First-principles data

When orthorhombic Cu3AgO4 (Pmmm, No. 47) is calculated with MACE-MPA-0 (machine-learned potential), the polycrystalline transverse sound velocity is 1.859 km/s and the Debye temperature from elastic constants is 274.1 K.
When orthorhombic ordered ZnS0.25Se0.5Te0.25 (Amm2, No. 38) is calculated with PBEsol, the polycrystalline transverse sound velocity is 2.318 km/s and the Debye temperature from elastic constants is 271.6 K.
When monoclinic LuSc3C2F4 (Cm, No. 8) is calculated with r2SCAN (remark: doubtful: it relaxed to a cell whose proportions differ from the given one's by over 8%), the polycrystalline transverse sound velocity is 3.415 km/s and the Debye temperature from elastic constants is 482.9 K.
When orthorhombic Na2PbGeTe2Se2 (Fmm2, No. 42) is calculated with PBEsol, the polycrystalline transverse sound velocity is 1.173 km/s, the Debye temperature from elastic constants is 130.9 K and the hole effective mass (harmonic mean over directions) is 0.413 m_0.
When Ca2AsP7 (P1) is calculated with r2SCAN, the polycrystalline transverse sound velocity is 3.083 km/s and the Debye temperature from elastic constants is 356.8 K.
We ran PBEsol on orthorhombic Y2Se2Te (Immm, No. 71) and found that its polycrystalline transverse sound velocity is 2.125 km/s and its Debye temperature from elastic constants is 224.4 K.
We ran HSE06 on orthorhombic CrPt2 (Immm, No. 71) (remark: not the ground state; doubtful) and found that its polycrystalline transverse sound velocity is 2.790 km/s and its Debye temperature from elastic constants is 386.4 K.
We ran PET-OMAD-S (machine-learned potential) on triclinic In3Bi3Se3S5 (P1, No. 1) and found that its polycrystalline transverse sound velocity is 1.362 km/s and its Debye temperature from elastic constants is 151.8 K.
We ran PBEsol on orthorhombic Cd5MgS4Se2 (Pmm2, No. 25) and found that its polycrystalline transverse sound velocity is 1.879 km/s and its Debye temperature from elastic constants is 214.3 K.
When YCuTe2 (C2/m) is calculated with HSE06, the polycrystalline transverse sound velocity is 1.868 km/s and the Debye temperature from elastic constants is 203.7 K.
We ran PBEsol on tetragonal Ta3VCr2Co2 (I4mm, No. 107) and found that its polycrystalline transverse sound velocity is 2.339 km/s and its Debye temperature from elastic constants is 329.8 K.
We ran r2SCAN on monoclinic Sc2Pb3Ge (Pm, No. 6) and found that its polycrystalline transverse sound velocity is 1.737 km/s and its Debye temperature from elastic constants is 200.1 K.
When monoclinic ordered Cd0.5Hg0.5S0.25Se0.75 (Pm, No. 6) is calculated with PBEsol, the polycrystalline transverse sound velocity is 1.467 km/s and the Debye temperature from elastic constants is 163.0 K.
When orthorhombic Sc3Zr2TiCo6 (Cmmm, No. 65) is calculated with PET-OMat-S (machine-learned potential), the polycrystalline transverse sound velocity is 2.851 km/s and the Debye temperature from elastic constants is 382.0 K.
When NaO2I (C2/c) is calculated with PBEsol, the polycrystalline transverse sound velocity is 1.705 km/s and the Debye temperature from elastic constants is 224.6 K.
When VNbSiGe (Pmm2) is calculated with HSE03, the polycrystalline transverse sound velocity is 3.139 km/s and the Debye temperature from elastic constants is 425.0 K.
When Li2ZnBr2I2 (P1) is calculated with HSE06, the polycrystalline transverse sound velocity is 1.305 km/s and the Debye temperature from elastic constants is 136.5 K.
When Hg6S2TeSe3 (P1) is calculated with PBEsol, the polycrystalline transverse sound velocity is 1.333 km/s and the Debye temperature from elastic constants is 146.6 K.
We ran PET-OMat-S (machine-learned potential) on orthorhombic CdSnAsP (Ama2, No. 40) (ordered C2 structure with 58% unlike-atom pairs) and found that its polycrystalline transverse sound velocity is 2.195 km/s and its Debye temperature from elastic constants is 240.5 K.
We ran PBEsol on MgLa2FeO6 (R-3) and found that its polycrystalline transverse sound velocity is 3.051 km/s and its Debye temperature from elastic constants is 454.5 K.
We ran r2SCAN on monoclinic Sr4BiBr5 (C2/m, No. 12) and found that its polycrystalline transverse sound velocity is 1.500 km/s and its Debye temperature from elastic constants is 145.9 K.
When Ti2V4Pd3 (Fmm2) is calculated with MACE-MPA-0 (machine-learned potential), the polycrystalline transverse sound velocity is 2.177 km/s and the Debye temperature from elastic constants is 297.7 K.
We ran MACE-MPA-0 (machine-learned potential) on monoclinic PdPt3Si4 (Pm, No. 6) and found that its polycrystalline transverse sound velocity is 2.439 km/s and its Debye temperature from elastic constants is 329.8 K.